Calculated properties

the study of doping limits (r2SCAN+rVV10, against HSE06's band edges) gives tripotassium phosphide in P63/mmc, No. 194 an n-type doping limit below the conduction band minimum of -0.524 eV. r2SCAN with the coupling to phonons predicts that C14 Laves phase BaMg2 has a Sommerfeld constant from r2SCAN with any spin-orbit coupling correction included of 7.20 mJ/(mol K²).